With SCAN, we obtain for Ba$_{2}$LaTaO$_{6}$ (barium lanthanum tantalum oxide) [R$\bar{3}$, #148] a volume per atom of 16.1 Å^3/atom.
Calculations on Ru$_{2}$TiSb (ruthenium titanium antimonide) [I4/mmm, #139] with r2SCAN meta-GGA yield a volume per atom of 15.5 Å^3/atom.